First-principles data

Q: What does r²SCANh give for WB4 (tungsten tetraboride) in P63/mmc?
A: The conventional cell volume (10 atoms) is 82.10 Å³.

Task: estimate the r2SCAN result for LuTlS2 in R-3m.
Answer: conventional cell volume (hexagonal axes, Z = 3) 301.3 Å³ and volume per atom 25.11 Å³

Q: What does r2SCAN give for CdCrS2 in I212121?
A: The conventional cell volume is 344.8 Å³, the number of formula units Z is 4 and the volume per atom is 21.55 Å³.

Task: estimate the r2SCAN result for Nb2Ru3Sn2 in R3m.
Answer: conventional cell volume (hexagonal axes, Z = 3) 367.7 Å³ and volume per atom 17.51 Å³